Formula	Space group	System	Functional	Sommerfeld coefficient [mJ/(mol K²)]
Ti3S	Cmcm, no. 63	-	PBEsol+DMFT	8.200
SrMn2C2(100) surface	I4/mmm, no. 139	3.5 Å film	PBEsol+DMFT	67.10